Formula; Space group; Method; Result
cubic ScN; -; r²SCAN; unit cell volume (Z = 4) 91.73 Å³
ordered HgSe0.5Te0.5; Pmc21; PET-OMat-S (machine-learned potential); "unit cell volume 270.6 Å³; number of atoms in the cell 8"
HfZr3Sb2As2; P3m1; HSE06; "cell volume 175.3 Å³; number of formula units Z 1"
PbO2; Fm-3m; LDA; unit cell volume (12 atoms) 146.6 Å³
Cr3Ni2Ge; I-42d; PBE; "unit cell volume 619.7 Å³; number of formula units Z 8; volume per atom 12.91 Å³"
AuNiCu4Ga4; P4mm; SevenNet-0 (machine-learned potential); "unit cell volume (Z = 1) 141.1 Å³; volume per atom 14.11 Å³"
Sr5Sn2P6; Pbam; r²SCAN+rVV10; "unit cell volume 695.8 Å³; number of atoms in the cell 26"
Cs3Sc3Zr2S10; Cm; r²SCAN+rVV10; "cell volume 996.8 Å³; number of formula units Z 2"
AgZnPO4; I-4; HSE06; "volume of the unit cell 202.3 Å³; number of formula units Z 2; volume per atom 14.45 Å³"
K5Ba5Cu12Te20; P4mm; r²SCAN; "conventional cell volume (Z = 1) 1209 Å³; volume per atom 28.78 Å³"
ZrNbTa2Ge2; P4mm; PBEsol; volume of the conventional unit cell (6 atoms) 105.3 Å³
Nb2N3; Pnma; r²SCAN; unit cell volume (20 atoms) 200.0 Å³
ordered Cs0.5Rb0.5ICl6; R-3m; AM05; conventional cell volume (hexagonal axes, 48 atoms) 1576 Å³
A15 Nb3Sn; -; PBEsol, at 300 K with vibrations, on the crystal relaxed again in that; volume of the conventional unit cell (Z = 2) 146.6 Å³
fcc Ir; Fm-3m; WC; "cell volume 56.71 Å³; number of atoms in the cell 4"
ordered Cs0.5K0.5GeCl3; P4/mmm; PBEsol; volume of the conventional unit cell (10 atoms) 278.7 Å³
FeAlO(PO4); P21/c; r²SCAN+U; "unit cell volume (Z = 4) 409.6 Å³; volume per atom 12.80 Å³"
Sr2Nb5O9; P4/mmm; r²SCAN; volume of the conventional unit cell (16 atoms) 207.4 Å³
Hf2S3Te; P3m1; rVV10; "unit cell volume 148.3 Å³; number of formula units Z 1"
Ti2In; Cmcm; r²SCAN; "cell volume V 221.1 Å³; number of atoms in the cell 12"
AuCrS4; P2/m; r²SCAN; unit cell volume (Z = 1) 117.0 Å³
HgAs; P-3m1; r²SCAN+rVV10; "cell volume V 107.3 Å³; number of formula units Z 2; volume per atom 26.83 Å³"
CaCdF4; P4/mmm; BEEF-vdW; volume of the unit cell (6 atoms) 85.68 Å³
La2PdSn3; Cm; r²SCAN+SOC; "unit cell volume 320.7 Å³; number of formula units Z 2"
ZrB; Cmcm; PBEsol; "unit cell volume (Z = 4) 105.4 Å³; volume per atom 13.17 Å³"
InAl3P3Sb; Cm; PBEsol; "cell volume 379.2 Å³; number of formula units Z 2; volume per atom 23.70 Å³"
AgThPa2N5; R3m; r²SCAN; "unit cell volume (hexagonal axes, 27 atoms) 444.1 Å³; volume per atom 16.45 Å³"
FeBi2SnO6; P21/c; SevenNet-0 (machine-learned potential); volume of the unit cell (Z = 2) 268.8 Å³
NaBa2O; Cmme; r²SCAN+rVV10; unit cell volume (Z = 4) 710.7 Å³
Al7P4As3; R3m; r²SCAN; "unit cell volume (hexagonal axes, Z = 3) 901.9 Å³; volume per atom 21.47 Å³"
Ti2ZrAl6; P6/mmm; PBEsol; cell volume (Z = 1) 148.3 Å³
WAl4; Cm; HSEsol; "volume of the conventional unit cell 471.0 Å³; number of atoms in the cell 30"